{"compound": "Al14Mg3O24", "space_group": "Cm", "system": "magnesium vacancy (V(Mg)), at (0.51, 0, 0.76) on Wyckoff site 2a, growth optimized to form this defect", "method": "r²SCAN with HSE06 band edges", "ΔHf (EF = E_VBM + Eg/2) [eV]": 0.71}
{"compound": "CdTe2Zn", "space_group": "I-42d", "system": "lithium on the zinc site (Li(Zn)), under the most favorable growth conditions for the defect", "method": "r²SCAN+rVV10 with HSE06 band edges", "ΔHf (EF = E_VBM + Eg/2) [eV]": 0.03}
{"compound": "La6O12W", "space_group": "R-3", "system": "native lanthanum interstitial (La(i)), under the most favorable growth conditions for the defect", "method": "r²SCAN with HSE06 band edges", "remark": "further charges may be stable", "ΔHf (EF = E_VBM + Eg/2) [eV]": 1.20}
{"compound": "AgIn(SO4)2", "space_group": "C2/m", "system": "interstitial O, in the growth that favours it most", "method": "r²SCAN with HSE06 band edges", "remark": "further charges may be stable", "ΔHf (EF = E_VBM + Eg/2) [eV]": 2.91}
{"compound": "BRbSe3", "space_group": "P21/c", "system": "rubidium vacancy (V(Rb)), under the most favorable growth conditions for the defect", "method": "r²SCAN+rVV10 with HSE06 band edges", "remark": "further charges may be stable", "ΔHf (EF = E_VBM + Eg/2) [eV]": 0.14}
{"compound": "AlO4Ta", "space_group": "I41md", "system": "silicon on the aluminum site (Si(Al)), under the most favorable growth conditions for the defect", "method": "r²SCAN with HSE06 band edges", "remark": "further charges may be stable", "ΔHf (EF = E_VBM + Eg/2) [eV]": -0.08}
{"compound": "Al2As3In", "space_group": "Cc", "system": "oxygen on the arsenic site (O(As)), at (0.14, 0.09, 0.39) on Wyckoff site 4a, growth optimized to form this defect", "method": "r²SCAN+rVV10 with HSE06 band edges", "ΔHf (EF = E_VBM + Eg/2) [eV]": 2.51}
{"compound": "Se2Te", "space_group": "R-3m", "system": "native tellurium interstitial (Te(i)), under the most favorable growth conditions for the defect", "method": "r²SCAN+rVV10 with HSE06 band edges", "remark": "further charges may be stable", "ΔHf (EF = E_VBM + Eg/2) [eV]": 0.47}